Calculated properties

Crystal & Space group & Case & Method & Net moment [μB per atom] \\
\hline
tetragonal Na$_{3}$ScAg$_{2}$ & P4/mmm & - & PBE & 0.00 \\
orthorhombic FeCoNi$_{2}$B$_{4}$ & Pmm2 & superlattice, 1/1 stacking & PBE & 0.14 \\
hexagonal CaBeSi & P$\bar{6}$m2 & - & r²SCAN & 0.00 \\
KCu2Ge & R-3m & - & r²SCAN & 0.00 \\
Na9NS3 & Pm-3m & - & r²SCAN & 0.00 \\
Ba4MgZr3O11 & Amm2 & - & r²SCAN & 0.00 \\
rhombohedral Be$_{3}$Al$_{2}$Si$_{5}$C$_{8}$ & R3m & - & r²SCAN & 0.00 \\
trigonal Mn$_{2}$OCl$_{2}$ & P$\bar{3}$m1 & - & r²SCAN & 0.00 \\